First-principles data

At the r2SCAN meta-GGA level, Sc2CO in C2/c shows a states at the Fermi level per eV per atom of its element (Sc 3d) of 0.032, a states at the Fermi level per eV per atom of its element (C 2p) of 0.032 and a states at the Fermi level per eV per atom of its element (O 2p) of 0.006.
At the r2SCAN meta-GGA level, YbAgAuSi2 in I-4m2 shows a states at the Fermi level per eV per atom of its element (Yb 5d) of 0.30, a states at the Fermi level per eV per atom of its element (Yb 4f) of 0.95, a states at the Fermi level per eV per atom of its element (Ag 4d) of 0.062, a states at the Fermi level per eV per atom of its element (Au 5d) of 0.082 and a states at the Fermi level per eV per atom of its element (Si 3p) of 0.25.
At the r2SCAN meta-GGA level, Y5NbRu6 in Immm, No. 71 shows a states at the Fermi level per eV per atom of its element (Y 4d) of 0.33, a states at the Fermi level per eV per atom of its element (Nb 4d) of 0.52 and a states at the Fermi level per eV per atom of its element (Ru 4d) of 0.43.
At the r2SCAN meta-GGA level, Zr3Pd4In2 in P-3m1, No. 164 shows a states at the Fermi level per eV per atom of its element (Zr 4d) of 0.79, a states at the Fermi level per eV per atom of its element (Pd 4d) of 0.23, a states at the Fermi level per eV per atom of its element (In 5s) of 0.018 and a states at the Fermi level per eV per atom of its element (In 5p) of 0.30.
At the r2SCAN meta-GGA level, Ni3CuGa2 in P-3m1 shows a states at the Fermi level per eV per atom of its element (Ni 3d) of 0.65, a states at the Fermi level per eV per atom of its element (Cu 3d) of 0.13, a states at the Fermi level per eV per atom of its element (Ga 4s) of 0.049 and a states at the Fermi level per eV per atom of its element (Ga 4p) of 0.31.
At the r2SCAN meta-GGA level, LaFe2Ga2B in P4/mmm, No. 123 shows a states at the Fermi level per eV per atom of its element (La 5d) of 0.70, a states at the Fermi level per eV per atom of its element (La 4f) of 0.040, a states at the Fermi level per eV per atom of its element (Fe 3d) of 0.40, a states at the Fermi level per eV per atom of its element (Ga 4s) of 0.012, a states at the Fermi level per eV per atom of its element (Ga 4p) of 0.16 and a states at the Fermi level per eV per atom of its element (B 2p) of 0.080.
At the r2SCAN meta-GGA level, La2AgSn in P2_1/m, No. 11 shows a states at the Fermi level per eV per atom of its element (La 5d) of 0.66, a states at the Fermi level per eV per atom of its element (La 4f) of 0.061, a states at the Fermi level per eV per atom of its element (Ag 4d) of 0.029, a states at the Fermi level per eV per atom of its element (Sn 5s) of 0.015 and a states at the Fermi level per eV per atom of its element (Sn 5p) of 0.22.
At the r2SCAN meta-GGA level, Au2Zn8Ga in C2/m shows a states at the Fermi level per eV per atom of its element (Au 5d) of 0.062, a states at the Fermi level per eV per atom of its element (Zn 3d) of 0.007, a states at the Fermi level per eV per atom of its element (Ga 4s) of 0.062 and a states at the Fermi level per eV per atom of its element (Ga 4p) of 0.39.
According to r2SCAN meta-GGA, La3Ag8Zn3 in C2/m, No. 12 has a states at the Fermi level per eV per atom of its element (La 5d) of 1.28, a states at the Fermi level per eV per atom of its element (La 4f) of 0.13, a states at the Fermi level per eV per atom of its element (Ag 4d) of 0.045 and a states at the Fermi level per eV per atom of its element (Zn 3d) of 0.007.
At the r2SCAN meta-GGA level, YCoRhGe2 in I-4m2, No. 119 shows a states at the Fermi level per eV per atom of its element (Y 4d) of 0.56, a states at the Fermi level per eV per atom of its element (Co 3d) of 0.71, a states at the Fermi level per eV per atom of its element (Rh 4d) of 0.48, a states at the Fermi level per eV per atom of its element (Ge 4s) of 0.025 and a states at the Fermi level per eV per atom of its element (Ge 4p) of 0.24.
At the r2SCAN meta-GGA level, NiPt in C2/m, No. 12 shows a states at the Fermi level per eV per atom of its element (Ni 3d) of 1.21 and a states at the Fermi level per eV per atom of its element (Pt 5d) of 0.58.
At the r2SCAN meta-GGA level, ordered LaGa0.25Al0.75 in Pmm2, No. 25 shows a states at the Fermi level per eV per atom of its element (La 5d) of 0.68, a states at the Fermi level per eV per atom of its element (La 4f) of 0.052, a states at the Fermi level per eV per atom of its element (Ga 4s) of 0.013, a states at the Fermi level per eV per atom of its element (Ga 4p) of 0.38 and a states at the Fermi level per eV per atom of its element (Al 3p) of 0.35.
At the r2SCAN+rVV10 level, Nb2CSb2 in R-3m, No. 166 shows a states at the Fermi level per eV per atom of its element (Nb 4d) of 0.68, a states at the Fermi level per eV per atom of its element (C 2p) of 0.084, a states at the Fermi level per eV per atom of its element (Sb 5s) of 0.018 and a states at the Fermi level per eV per atom of its element (Sb 5p) of 0.35.
According to r2SCAN meta-GGA, MgNi2Si2 in I4/mmm, No. 139 has a states at the Fermi level per eV per atom of its element (Ni 3d) of 0.57 and a states at the Fermi level per eV per atom of its element (Si 3p) of 0.41.
At the r2SCAN meta-GGA level, La2Ni4BiSb3 in P-4m2 shows a states at the Fermi level per eV per atom of its element (La 5d) of 0.42, a states at the Fermi level per eV per atom of its element (La 4f) of 0.085, a states at the Fermi level per eV per atom of its element (Ni 3d) of 0.52, a states at the Fermi level per eV per atom of its element (Bi 6s) of 0.028, a states at the Fermi level per eV per atom of its element (Bi 6p) of 0.26 and a states at the Fermi level per eV per atom of its element (Sb 5s) of 0.027.
According to r2SCAN meta-GGA, Ni5RhPt6 in Immm, No. 71 has a states at the Fermi level per eV per atom of its element (Ni 3d) of 1.04, a states at the Fermi level per eV per atom of its element (Rh 4d) of 1.05 and a states at the Fermi level per eV per atom of its element (Pt 5d) of 0.54.
At the r2SCAN+rVV10 level, Sr4PtAsO in I4mm, No. 107 shows a states at the Fermi level per eV per atom of its element (Sr 4d) of 0.34, a states at the Fermi level per eV per atom of its element (Pt 5d) of 0.065, a states at the Fermi level per eV per atom of its element (As 4s) of 0.015, a states at the Fermi level per eV per atom of its element (As 4p) of 0.12 and a states at the Fermi level per eV per atom of its element (O 2p) of 0.027.
According to r2SCAN meta-GGA, Eu2V2O7 in C2/m, No. 12 has a states at the Fermi level per eV per atom of its element (Eu 5d) of 0.019, a states at the Fermi level per eV per atom of its element (Eu 4f) of 1.45, a states at the Fermi level per eV per atom of its element (V 3d) of 0.18 and a states at the Fermi level per eV per atom of its element (O 2p) of 0.021.
At the r2SCAN meta-GGA level, Pd3P in Pnma, No. 62 shows a states at the Fermi level per eV per atom of its element (Pd 4d) of 0.23 and a states at the Fermi level per eV per atom of its element (P 3p) of 0.33.
According to r2SCAN meta-GGA, Ni3Rh2 in Immm, No. 71 has a states at the Fermi level per eV per atom of its element (Ni 3d) of 0.91 and a states at the Fermi level per eV per atom of its element (Rh 4d) of 0.85.
According to r2SCAN meta-GGA, Zr2Si in I4/mmm, No. 139 has a states at the Fermi level per eV per atom of its element (Zr 4d) of 0.69 and a states at the Fermi level per eV per atom of its element (Si 3p) of 0.14.
At the r2SCAN+rVV10 level, CsMnP2S7 in C2 shows a states at the Fermi level per eV per atom of its element (Mn 3d) of 0.34, a states at the Fermi level per eV per atom of its element (P 3p) of 0.012 and a states at the Fermi level per eV per atom of its element (S 3p) of 0.10.
At the r2SCAN meta-GGA level, Hf5Fe4Co in P4/mmm, No. 123 shows a states at the Fermi level per eV per atom of its element (Hf 5d) of 0.28, a states at the Fermi level per eV per atom of its element (Fe 3d) of 0.30 and a states at the Fermi level per eV per atom of its element (Co 3d) of 0.29.
According to r2SCAN meta-GGA, SrRh2P4 in I4/mmm, No. 139 has a states at the Fermi level per eV per atom of its element (Sr 4d) of 0.27, a states at the Fermi level per eV per atom of its element (Rh 4d) of 0.57 and a states at the Fermi level per eV per atom of its element (P 3p) of 0.20.